First-principles data

r2SCAN meta-GGA predicts that Ga5MnV [Cmmm, No. 65] has a cell volume V (Z = 4) of 419.7 Å³ and a volume per atom of 14.99 Å³. r2SCAN meta-GGA predicts that HfNSc [P-6m2, No. 187] has a cell volume V (6 atoms) of 92.65 Å³ and a volume per atom of 15.44 Å³. r2SCAN meta-GGA predicts that Hf4TaN4 [I4/m] has a cell volume V (18 atoms) of 225.0 Å³. r2SCAN+rVV10 gives In3AlP4 [I-42m] a cell volume V (16 atoms) of 385.1 Å³. r2SCAN meta-GGA predicts that HfTiReAu [P4/nmm] has a cell volume V (8 atoms) of 137.8 Å³. HSE06 hybrid DFT gives AuGaSe2 [R-3m, No. 166] a cell volume V (hexagonal axes, 12 atoms) of 286.0 Å³. MACE-MPA-0 (machine-learned potential) predicts that CoRu [P4/mmm, No. 123] has a cell volume V of 24.80 Å³, a number of atoms in the cell of 2 and a volume per atom of 12.40 Å³. DFT (PBEsol) gives CaCu2SiTe4 [I-42m, No. 121] a cell volume V (16 atoms) of 459.0 Å³. DFT (PBEsol) gives Si7C6Ge [Cm] a cell volume V of 331.9 Å³ and a number of formula units Z of 2. r2SCAN meta-GGA gives wurtzite MgS [P63mc] a cell volume V (4 atoms) of 90.72 Å³. r2SCAN+rVV10 predicts that K5Pb2S5 [C2/m, No. 12] has a cell volume V of 733.7 Å³ and a number of atoms in the cell of 24. PET-OMat-S (machine-learned potential) gives F6PtTl2 [P-3m1, No. 164] a cell volume V of 159.8 Å³ and a number of formula units Z of 1. HSE06 hybrid DFT gives Ge5Se6 [C2/m, No. 12] a cell volume V of 501.9 Å³ and a number of atoms in the cell of 22. r2SCAN meta-GGA predicts that Fe5Ge2La2 [R-3m, No. 166] has a cell volume V (hexagonal axes, Z = 6) of 929.9 Å³. r2SCAN meta-GGA predicts that Mn2GaAlSn2 [P4mm] has a cell volume V of 111.5 Å³, a number of atoms in the cell of 6 and a volume per atom of 18.58 Å³. DFT (PBEsol) predicts that Cu2O4SiZn [C2/m, No. 12] has a cell volume V of 165.0 Å³ and a number of atoms in the cell of 16. rigid-ion Morse (force field) gives ScAlO3 [C2/m] a cell volume V (20 atoms) of 208.4 Å³ and a volume per atom of 10.42 Å³. r2SCAN meta-GGA predicts that Ni16Si7Ti6 G-phase has a cell volume V (116 atoms) of 1362 Å³. r2SCAN meta-GGA predicts that C2NaO6Yb [R-3, No. 148] has a cell volume V (hexagonal axes) of 353.7 Å³ and a number of formula units Z of 3. DFT (PBE) gives RhHgPb4 [I422] a cell volume V (12 atoms) of 313.6 Å³ and a volume per atom of 26.13 Å³. r2SCAN meta-GGA gives AsCU2 [R-3m, No. 166] a cell volume V (hexagonal axes, Z = 3) of 242.6 Å³. SCAN+rVV10 predicts that 1T-S2Ta has a cell volume V of 57.68 Å³ and a number of atoms in the cell of 3. r2SCAN meta-GGA predicts that SbScZr2 [Cmcm, No. 63] has a cell volume V of 375.7 Å³ and a number of atoms in the cell of 16. r2SCAN+rVV10 gives Hf3N2 [P-3m1, No. 164] a cell volume V of 68.60 Å³ and a number of atoms in the cell of 5. DFT (PBEsol) predicts that Na2ScCoO4 [P2/m] has a cell volume V (Z = 1) of 83.19 Å³. r2SCANh predicts that Cl6Cs2LiSb [Fm-3m, No. 225] has a cell volume V (40 atoms) of 1152 Å³. SCAN+rVV10 gives Ru2TaZr [P4/mmm, No. 123] a cell volume V (4 atoms) of 65.23 Å³. r2SCAN meta-GGA predicts that OP3Zr4 [Cmmm, No. 65] has a cell volume V of 271.0 Å³ and a number of formula units Z of 2. vdW-DF2 gives K4Si23 clathrate a cell volume V of 1169 Å³ and a number of atoms in the cell of 54. DFT (PBE) gives Hg2O [Pn-3m, No. 224] a cell volume V of 146.3 Å³ and a number of atoms in the cell of 6. r2SCAN meta-GGA predicts that CdHg2S3 [Cmc21, No. 36] has a cell volume V of 620.0 Å³, a number of atoms in the cell of 24 and a volume per atom of 25.83 Å³. DFT (PBEsol) predicts that Cl5Cu2Li3 [C2/m, No. 12] has a cell volume V (20 atoms) of 382.1 Å³.